{"compound": "EuUO4", "space_group": "Cmmm", "method": "r2SCAN", "remark": "the magnetic order is undecided", "maximum local magnetic moment [μ_B]": 6.19, "magnetisation μ_0M [T]": 0.87, "min(E_non-FM) − E_FM [meV per magnetic atom]": 2}
{"compound": "monoclinic Mn2TiO6", "space_group": "No. 4", "method": "r²SCAN+U", "maximum local magnetic moment [μ_B]": 2.55, "magnetisation μ_0M [T]": 0.00, "min(E_non-FM) − E_FM [meV per magnetic atom]": -21}